Simulation summary

| compound | symmetry | method | specific surface energy [J m⁻²] |
|---|---|---|---|
| Y12Ni6Pb (111) surface | Im-3, cubic | r²SCAN | 1.1 |